First-principles data

Re6IrPd (space group P-6m2) by r²SCAN -> resistivity × MFP, worst axis 12.5 ×10⁻¹⁶ Ω m²
PdO2 (space group R-3m) by r²SCAN+rVV10 -> cell volume per atom 11 Å³/atom
KPbMnBr5 (space group C2/c) by r²SCAN+U+rVV10 -> mean atoms-in-molecules (AIM) basin volume for K 23.7 Å3, mean atoms-in-molecules (AIM) basin volume for Pb 25.5 Å3, mean atoms-in-molecules (AIM) basin volume for Mn 15.3 Å3, mean atoms-in-molecules (AIM) basin volume for Br 43.2 Å3
Cs2Te (space group Fm-3m) by HSE -> theoretical E_g (direct) 2.992 eV; vs experiment: Cs2Te (Pnma): band gap 3.3 eV